First-principles data

## LaPb2TaO6 (I4/m)
r2SCAN meta-GGA results
unit cell volume: 307.9 Å³
number of formula units Z: 2
volume per atom: 15.40 Å³